At the DFT-r2SCAN level, GdPdSn$_2$ (P4/nmm, #129) shows a unit-cell volume (Z = 2) of 188.1 Å³.

At the DFT-PBEsol level, Ba2GaSbO6 (P4/mmm) shows a unit-cell volume of 131.7 Å³ and a number of formula units Z of 1.

At the DFT-r2SCAN level, Fe$_{13}$Si$_3$ (Pm-3m, #221) shows a unit-cell volume of 181.4 Å³ and a number of atoms in the cell of 16.

According to HSE06+D3(BJ), AlAtSe (C2/m, #12) has a unit-cell volume of 372.0 Å³ and a number of formula units Z of 4.